formula & symmetry & theory & remark & result \\
\hline
EuSc4O6 & Cmcm, orthorhombic & r2SCAN & - & magnetic moment 0.00 μB/formula unit \\
FeCoPt4Ni6 & Immm, orthorhombic & r2SCAN & another spin order may be lower & total magnetic moment per formula unit 11.74 μB \\
Sr2TiNbO6 & P4/mmm & r2SCAN+U & - & net magnetic moment 0.26 μB per formula unit \\
O'3-sodium nickelate & C2/m, monoclinic & r2SCAN+U & - & net moment 0.00 μB/formula unit \\
Ni3ZrS4 & Pm-3n, cubic & r2SCAN & the magnetic order is undecided & magnetic moment 0.00 μB/formula unit \\
La2Ir3Ga & R-3m & r2SCAN & - & magnetic moment 0.00 μB per formula unit \\
BaLaCoO4 & Cmmm, orthorhombic & r2SCAN & the magnetic order is undecided & total magnetic moment 0.00 μB per formula unit \\
Sc2ZrP2 & P-3m1 & rev-vdW-DF2 & - & total spin moment per formula unit 0.00 μB \\
HfZrPdZn & P4mm & r2SCAN & - & magnetic moment per formula unit 0.00 μB \\
V6SiAs & Pm-3 & r2SCAN+rVV10 & - & total spin moment 0.00 μB/formula unit \\
K6CuSi2O8 & P-1, triclinic & r2SCAN+U & - & net moment 0.00 μB/formula unit \\
La3RuAl2O9 & Cmmm, orthorhombic & LDA & - & total magnetic moment 0.00 μB per formula unit \\